Computed values

Formula & Space group & Theory & Unit cell volume (Z = 2) [Å³] \\
\hline
Sn6SbAs2Te3 & C2/m & r2SCAN+rVV10 & 671.5 \\